Simulation summary

Compound & Space group & Method & Valence spin splitting [meV] & Valence spin splitting coefficient α [eV Å] & Conduction spin splitting [meV] & Conduction spin splitting coefficient α [eV Å] \\
\hline
Fr2HfTe3O12 & R-3m, No. 166 & r²SCAN + SOC & 0.00 & 0.00 & 0.00 & 0.00 \\
C14H15NO4 & P-1, No. 2 & r²SCAN + SOC & 0.00 & 0.00 & 0.00 & 0.00 \\